Calculated properties

crystal, space group, system, method, remark, result
triclinic Ag6Mo10O33, "P-1, triclinic", "fluorine atom occupying an oxygen lattice site (F_O), Wyckoff position 2i (0.11, 0.67, 0.02)", r2SCAN with HSE06 band edges, further charges may be stable, zero phonon line (hole capture at charge 0) 2.46 eV; relaxation energy (hole capture at charge 0) 0.62 eV; mean phonon energy (hole capture at charge 0) 70 meV; classical barrier to nonradiative capture (hole capture at charge 0) 1.37 eV; emission peak if radiative (hole capture at charge 0) 1.84 eV; emission width at 300 K (hole capture at charge 0) 0.52 eV
CdZn4Se5, I-4m2, Se on Cd's site, r2SCAN with HSE06 band edges, -, zero phonon line (electron capture at charge +1) 1.62 eV; relaxation energy (electron capture at charge +1) 0.48 eV; mean phonon energy (electron capture at charge +1) 19 meV; lower bound on the Huang Rhys factor (electron capture at charge +1) 25.3; classical barrier to nonradiative capture (electron capture at charge +1) 0.67 eV; emission peak if radiative (electron capture at charge +1) 1.14 eV
CaF2, Pnma, Mg on Ca's site, r2SCAN with HSE06 band edges, further charges may be stable, zero phonon line (electron capture at charge +1) 7.82 eV; relaxation energy (electron capture at charge +1) 2.85 eV; mean phonon energy (electron capture at charge +1) 53 meV; lower bound on the Huang Rhys factor (electron capture at charge +1) 53.2; classical barrier to nonradiative capture (electron capture at charge +1) 2.18 eV; emission peak if radiative (electron capture at charge +1) 4.98 eV
pyrochlore Lu2O7Sn2, -, lutetium-site vacancy (V_Lu), r2SCAN with HSE06 band edges, -, zero phonon line (electron capture at charge -2) 3.09 eV; relaxation energy (electron capture at charge -2) 1.18 eV; mean phonon energy (electron capture at charge -2) 49 meV; lower bound on the Huang Rhys factor (electron capture at charge -2) 23.9; classical barrier to nonradiative capture (electron capture at charge -2) 0.78 eV; emission peak if radiative (electron capture at charge -2) 1.92 eV
monoclinic CdTe3Zn2, "Cc, monoclinic", native zinc interstitial (Zn_i), r2SCAN+rVV10 with HSE06 band edges, -, zero phonon line (hole capture at charge +1) 1.27 eV; relaxation energy (hole capture at charge +1) 0.33 eV; emission peak if radiative (hole capture at charge +1) 0.94 eV; emission width at 300 K (hole capture at charge +1) 0.31 eV
ferroelectric LiO3Ta, -, titanium atom occupying a lithium lattice site (Ti_Li), HSE06 hybrid DFT, -, zero phonon line (hole capture at charge +2) 3.62 eV; relaxation energy (hole capture at charge +2) 1.19 eV; mean phonon energy (hole capture at charge +2) 75 meV; lower bound on the Huang Rhys factor (hole capture at charge +2) 16.0; classical barrier to nonradiative capture (hole capture at charge +2) 1.24 eV; emission peak if radiative (hole capture at charge +2) 2.43 eV
orthorhombic GeO4Ti, "Cmmm, orthorhombic", niobium atom occupying a titanium lattice site (Nb_Ti), r2SCAN with HSE06 band edges, further charges may be stable, zero phonon line (hole capture at charge 0) 2.66 eV; relaxation energy (hole capture at charge 0) 0.71 eV; mean phonon energy (hole capture at charge 0) 77 meV; lower bound on the Huang Rhys factor (hole capture at charge 0) 9.1; classical barrier to nonradiative capture (hole capture at charge 0) 1.35 eV; emission peak if radiative (hole capture at charge 0) 1.95 eV
ilmenite-type ZnTiO3, R-3, Ti on Zn's site, r2SCAN with HSE06 band edges, further charges may be stable, zero phonon line (hole capture at charge +1) 3.56 eV; relaxation energy (hole capture at charge +1) 0.62 eV; mean phonon energy (hole capture at charge +1) 78 meV; emission peak if radiative (hole capture at charge +1) 2.94 eV
monoclinic O9Se2V2, "P2_1/c, monoclinic", "molybdenum atom occupying a vanadium lattice site (Mo_V), Wyckoff position 4e at (0.04, 0.17, 0.43)", r2SCAN+rVV10 with HSE06 band edges, -, zero phonon line (hole capture at charge 0) 2.44 eV; mean phonon energy (hole capture at charge 0) 85 meV; emission peak if radiative (hole capture at charge 0) 2.01 eV
cubic BeCd3Te4, "P-43m, cubic", tellurium-site vacancy (V_Te), r2SCAN+rVV10 with HSE06 band edges, -, zero phonon line (hole capture at charge -2) 1.47 eV; relaxation energy (hole capture at charge -2) 0.23 eV; emission peak if radiative (hole capture at charge -2) 1.24 eV; emission width at 300 K (hole capture at charge -2) 0.27 eV
rhombohedral Bi6O12Te, "R-3, rhombohedral", tin atom occupying a bismuth lattice site (Sn_Bi), r2SCAN+rVV10 with HSE06 band edges, -, zero phonon line (hole capture at charge -1) 1.97 eV; relaxation energy (hole capture at charge -1) 0.93 eV; mean phonon energy (hole capture at charge -1) 49 meV; classical barrier to nonradiative capture (hole capture at charge -1) 0.29 eV; emission peak if radiative (hole capture at charge -1) 1.04 eV; emission width at 300 K (hole capture at charge -1) 0.58 eV
rhombohedral B2CaO6Sn, "R-3, rhombohedral", native oxygen interstitial (O_i), r2SCAN with HSE06 band edges, further charges may be stable, zero phonon line (electron capture at charge 0) 2.96 eV; classical barrier to nonradiative capture (electron capture at charge 0) 0.01 eV
tetragonal BaDy2O5Pd, "P4/mbm, tetragonal", barium-site vacancy (V_Ba), r2SCAN with HSE06 band edges, further charges may be stable, zero phonon line (electron capture at charge -1) 3.04 eV; relaxation energy (electron capture at charge -1) 0.68 eV; mean phonon energy (electron capture at charge -1) 65 meV; lower bound on the Huang Rhys factor (electron capture at charge -1) 10.4; classical barrier to nonradiative capture (electron capture at charge -1) 2.06 eV; emission peak if radiative (electron capture at charge -1) 2.36 eV
monoclinic NOS2Y3, "C2/m, monoclinic", nitrogen-site vacancy (V_N), r2SCAN with HSE06 band edges, further charges may be stable, zero phonon line (hole capture at charge +1) 2.02 eV; relaxation energy (hole capture at charge +1) 0.44 eV; mean phonon energy (hole capture at charge +1) 37 meV; lower bound on the Huang Rhys factor (hole capture at charge +1) 11.8; classical barrier to nonradiative capture (hole capture at charge +1) 1.41 eV; emission peak if radiative (hole capture at charge +1) 1.58 eV
triclinic GeK2Se3, "P-1, triclinic", aluminum atom occupying a germanium lattice site (Al_Ge), r2SCAN+rVV10 with HSE06 band edges, further charges may be stable, zero phonon line (electron capture at charge 0) 1.44 eV; relaxation energy (electron capture at charge 0) 0.65 eV; mean phonon energy (electron capture at charge 0) 23 meV; lower bound on the Huang Rhys factor (electron capture at charge 0) 28.1; classical barrier to nonradiative capture (electron capture at charge 0) 0.24 eV; emission peak if radiative (electron capture at charge 0) 0.79 eV
rhombohedral BaO24P6Zr4, "R-3, rhombohedral", "aluminum atom occupying a zirconium lattice site (Al_Zr), multiplicity 6, Wyckoff letter c, fractional position 0, 0, 0.15", r2SCAN with HSE06 band edges, further charges may be stable, zero phonon line (electron capture at charge 0) 4.71 eV; relaxation energy (electron capture at charge 0) 1.53 eV; mean phonon energy (electron capture at charge 0) 86 meV; classical barrier to nonradiative capture (electron capture at charge 0) 1.66 eV; emission peak if radiative (electron capture at charge 0) 3.18 eV; emission width at 300 K (electron capture at charge 0) 0.88 eV